{"formula": "tetragonal SrIrAl₅", "sg": "P4/mmm", "xc": "r2SCAN meta-GGA", "ħω_p (intraband, unscreened) [eV]": 4.54, "minimum unscreened ħω_p over polarizations [eV]": 3.51, "lowest bulk plasmon energy [eV]": 15.08, "−Re(ε)/Im(ε) at a wavelength of 633 nm": 0.16, "fraction of incident sunlight absorbed by an opaque specimen [%]": 42, "VLT (10 nm film) [%]": 25}
{"formula": "YIrZn", "sg": "Pnma", "xc": "r2SCAN meta-GGA", "ħω_p (intraband, unscreened) [eV]": 3.91, "minimum unscreened ħω_p over polarizations [eV]": 3.33, "lowest bulk plasmon energy [eV]": 14.76, "fraction of incident sunlight absorbed by an opaque specimen [%]": 41, "VLT (10 nm film) [%]": 18, "width of the photon-energy range with hyperbolic dispersion [eV]": 0.00}
{"formula": "Na4Si23", "sg": "Pm-3n", "xc": "r2SCAN meta-GGA", "ħω_p (intraband, unscreened) [eV]": 2.45, "lowest bulk plasmon energy [eV]": 16.19, "fraction of incident sunlight absorbed by an opaque specimen [%]": 61, "VLT (10 nm film) [%]": 53, "average interband contribution to Im(ε) in the 800–2500 nm range": 13}
{"formula": "trigonal Mo₂PtC", "sg": "P-3m1", "xc": "r2SCAN meta-GGA", "ħω_p (intraband, unscreened) [eV]": 6.09, "minimum unscreened ħω_p over polarizations [eV]": 4.38, "lowest bulk plasmon energy [eV]": 18.14, "−Re(ε)/Im(ε) at a wavelength of 633 nm": 0.40, "fraction of incident sunlight absorbed by an opaque specimen [%]": 36, "VLT (10 nm film) [%]": 23}
{"formula": "triclinic Ni₂PtSe₄", "sg": "P-1", "xc": "r2SCAN meta-GGA", "ħω_p (intraband, unscreened) [eV]": 3.28, "minimum unscreened ħω_p over polarizations [eV]": 2.78, "lowest bulk plasmon energy [eV]": 20.68, "−Re(ε)/Im(ε) at a wavelength of 633 nm": 0.08, "fraction of incident sunlight absorbed by an opaque specimen [%]": 45, "VLT (10 nm film) [%]": 28}
{"formula": "rhombohedral Sc₄Rh₃Pd", "sg": "R-3m", "xc": "r2SCAN meta-GGA", "ħω_p (intraband, unscreened) [eV]": 5.04, "lowest bulk plasmon energy [eV]": 10.95, "−Re(ε)/Im(ε) at a wavelength of 633 nm": 0.51, "fraction of incident sunlight absorbed by an opaque specimen [%]": 41, "VLT (10 nm film) [%]": 47, "width of the photon-energy range with hyperbolic dispersion [eV]": 0.00}
{"formula": "orthorhombic HfZnSi", "sg": "Pnma", "xc": "r2SCAN meta-GGA", "ħω_p (intraband, unscreened) [eV]": 2.68, "minimum unscreened ħω_p over polarizations [eV]": 2.56, "lowest bulk plasmon energy [eV]": 17.83, "fraction of incident sunlight absorbed by an opaque specimen [%]": 44, "VLT (10 nm film) [%]": 21, "width of the photon-energy range with hyperbolic dispersion [eV]": 0.00}
{"formula": "tetragonal Sr₂IrAu₃Ga₄", "sg": "P-4m2", "xc": "r2SCAN meta-GGA", "ħω_p (intraband, unscreened) [eV]": 4.09, "minimum unscreened ħω_p over polarizations [eV]": 1.51, "lowest bulk plasmon energy [eV]": 12.11, "−Re(ε)/Im(ε) at a wavelength of 633 nm": 0.79, "fraction of incident sunlight absorbed by an opaque specimen [%]": 33, "VLT (10 nm film) [%]": 32}
{"formula": "cubic ScHfCoRh", "sg": "F-43m", "xc": "r2SCAN meta-GGA", "ħω_p (intraband, unscreened) [eV]": 4.35, "lowest bulk plasmon energy [eV]": 13.26, "fraction of incident sunlight absorbed by an opaque specimen [%]": 49, "VLT (10 nm film) [%]": 28, "average interband contribution to Im(ε) in the 800–2500 nm range": 21}
{"formula": "YPdZn", "sg": "P-62m", "xc": "r2SCAN meta-GGA", "ħω_p (intraband, unscreened) [eV]": 3.81, "minimum unscreened ħω_p over polarizations [eV]": 3.18, "lowest bulk plasmon energy [eV]": 12.31, "−Re(ε)/Im(ε) at a wavelength of 633 nm": 0.54, "fraction of incident sunlight absorbed by an opaque specimen [%]": 37, "VLT (10 nm film) [%]": 35}
{"formula": "monoclinic Ag₃Bi₂SnSe₆", "sg": "C2/m", "xc": "r2SCAN meta-GGA", "ħω_p (intraband, unscreened) [eV]": 2.60, "minimum unscreened ħω_p over polarizations [eV]": 2.33, "lowest bulk plasmon energy [eV]": 15.48, "onset of interband transitions [eV]": 0.53, "fraction of incident sunlight absorbed by an opaque specimen [%]": 53, "VLT (10 nm film) [%]": 15}
{"formula": "hexagonal La₃CuGa₃Ge₂", "sg": "P-62m", "xc": "r2SCAN meta-GGA", "ħω_p (intraband, unscreened) [eV]": 2.84, "minimum unscreened ħω_p over polarizations [eV]": 2.76, "lowest bulk plasmon energy [eV]": 13.57, "fraction of incident sunlight absorbed by an opaque specimen [%]": 41, "VLT (10 nm film) [%]": 16, "width of the photon-energy range with hyperbolic dispersion [eV]": 0.00}
{"formula": "cubic gadolinium monotelluride", "sg": "Fm-3m", "xc": "r²SCAN+rVV10", "ħω_p (intraband, unscreened) [eV]": 4.31, "lowest bulk plasmon energy [eV]": 13.96, "−Re(ε)/Im(ε) at a wavelength of 633 nm": 0.85, "fraction of incident sunlight absorbed by an opaque specimen [%]": 47, "VLT (10 nm film) [%]": 73, "average interband contribution to Im(ε) in the 800–2500 nm range": 17}
{"formula": "Ca2Pd3Al", "sg": "R-3m", "xc": "r2SCAN meta-GGA", "ħω_p (intraband, unscreened) [eV]": 4.45, "minimum unscreened ħω_p over polarizations [eV]": 3.83, "lowest bulk plasmon energy [eV]": 9.07, "−Re(ε)/Im(ε) at a wavelength of 633 nm": 0.85, "fraction of incident sunlight absorbed by an opaque specimen [%]": 35, "VLT (10 nm film) [%]": 38}
{"formula": "FeRh4Ge2", "sg": "R-3m", "xc": "r2SCAN meta-GGA", "ħω_p (intraband, unscreened) [eV]": 4.00, "minimum unscreened ħω_p over polarizations [eV]": 3.79, "lowest bulk plasmon energy [eV]": 20.18, "fraction of incident sunlight absorbed by an opaque specimen [%]": 45, "VLT (10 nm film) [%]": 19, "width of the photon-energy range with hyperbolic dispersion [eV]": 0.00}
{"formula": "ScCu8Zn4", "sg": "I4/mmm", "xc": "r2SCAN meta-GGA", "ħω_p (intraband, unscreened) [eV]": 5.83, "minimum unscreened ħω_p over polarizations [eV]": 5.30, "lowest bulk plasmon energy [eV]": 12.02, "−Re(ε)/Im(ε) at a wavelength of 633 nm": 1.2, "fraction of incident sunlight absorbed by an opaque specimen [%]": 26, "VLT (10 nm film) [%]": 33}
{"formula": "orthorhombic Cu₅Ga₆", "sg": "Immm", "xc": "r2SCAN meta-GGA", "ħω_p (intraband, unscreened) [eV]": 7.36, "minimum unscreened ħω_p over polarizations [eV]": 6.59, "lowest bulk plasmon energy [eV]": 14.10, "−Re(ε)/Im(ε) at a wavelength of 633 nm": 0.98, "fraction of incident sunlight absorbed by an opaque specimen [%]": 20, "VLT (10 nm film) [%]": 13}
{"formula": "Sc3SbN2", "sg": "P63/mmc", "xc": "r2SCAN meta-GGA", "ħω_p (intraband, unscreened) [eV]": 4.82, "minimum unscreened ħω_p over polarizations [eV]": 3.14, "lowest bulk plasmon energy [eV]": 13.84, "−Re(ε)/Im(ε) at a wavelength of 633 nm": 0.59, "fraction of incident sunlight absorbed by an opaque specimen [%]": 41, "VLT (10 nm film) [%]": 48}
{"formula": "AgGa8", "sg": "I4/mmm", "xc": "r2SCAN meta-GGA", "ħω_p (intraband, unscreened) [eV]": 9.13, "minimum unscreened ħω_p over polarizations [eV]": 8.93, "lowest bulk plasmon energy [eV]": 13.65, "−Re(ε)/Im(ε) at a wavelength of 633 nm": 2.3, "fraction of incident sunlight absorbed by an opaque specimen [%]": 9, "VLT (10 nm film) [%]": 9}
{"formula": "monoclinic Ba₂Pt₂GaSn₃", "sg": "Cm", "xc": "r2SCAN meta-GGA", "ħω_p (intraband, unscreened) [eV]": 3.66, "minimum unscreened ħω_p over polarizations [eV]": 2.88, "lowest bulk plasmon energy [eV]": 11.49, "fraction of incident sunlight absorbed by an opaque specimen [%]": 49, "VLT (10 nm film) [%]": 34, "width of the photon-energy range with hyperbolic dispersion [eV]": 0.00}
{"formula": "tetragonal La₂PdAl₇", "sg": "P-4m2", "xc": "r2SCAN meta-GGA", "ħω_p (intraband, unscreened) [eV]": 2.91, "minimum unscreened ħω_p over polarizations [eV]": 2.10, "lowest bulk plasmon energy [eV]": 13.58, "−Re(ε)/Im(ε) at a wavelength of 633 nm": 0.30, "fraction of incident sunlight absorbed by an opaque specimen [%]": 37, "VLT (10 nm film) [%]": 19}
{"formula": "RuIrPd2", "sg": "R3m", "xc": "r2SCAN meta-GGA", "ħω_p (intraband, unscreened) [eV]": 6.49, "minimum unscreened ħω_p over polarizations [eV]": 5.87, "−Re(ε)/Im(ε) at a wavelength of 633 nm": 0.49, "fraction of incident sunlight absorbed by an opaque specimen [%]": 25, "VLT (10 nm film) [%]": 12, "width of the photon-energy range with hyperbolic dispersion [eV]": 0.00}
{"formula": "tetragonal Ta₅WMn₄", "sg": "P4/mmm", "xc": "r2SCAN meta-GGA", "ħω_p (intraband, unscreened) [eV]": 4.42, "minimum unscreened ħω_p over polarizations [eV]": 3.62, "lowest bulk plasmon energy [eV]": 22.78, "fraction of incident sunlight absorbed by an opaque specimen [%]": 42, "VLT (10 nm film) [%]": 13, "width of the photon-energy range with hyperbolic dispersion [eV]": 0.00}
{"formula": "hexagonal Ag₃Au₁₂In", "sg": "P-6m2", "xc": "r2SCAN meta-GGA", "ħω_p (intraband, unscreened) [eV]": 6.81, "−Re(ε)/Im(ε) at a wavelength of 633 nm": 2.8, "fraction of incident sunlight absorbed by an opaque specimen [%]": 20, "VLT (10 nm film) [%]": 49, "width of the photon-energy range with hyperbolic dispersion [eV]": 0.00, "average interband contribution to Im(ε) in the 800–2500 nm range": 30}